Computed values

KTiS$_{2}$ (space group R3m), (11-20) slab, t$_{film}$ = 3.5 Å by DFT (PBEsol) -> work function φ 3.05 eV
Pd$_{5}$Te$_{3}$ (space group P321) by r2SCAN+rVV10 -> net magnetic moment μ 0.00 Bohr magnetons per atom
Cs$_{3}$Mn$_{2}$SnBr$_{9}$ (space group P-3m1) by r2SCAN+U+rVV10 -> net magnetic moment μ 0.00 Bohr magnetons per atom
Ca$_{2}$ZnAl$_{3}$ (space group Cm), (2 0 -1) slab, top layer Ca, then Al and Al and, on the other side, top layer Ca, then Al and Zn by r2SCAN meta-GGA -> average surface energy of the two slab faces 0.76 J m-2, mean tensile surface stress averaged over in-plane directions 0.3 N/m